Calculated properties

Ca3RhP2 in Pnma
functional: r2SCAN
electrons per atom (filled shells, Rh 4d): 8.7
band centre from the Fermi level (filled shells, Rh 4d): -2.39 eV
electrons per atom (filled shells, P 3p): 4.6
band centre from the Fermi level (filled shells, P 3p): -2.81 eV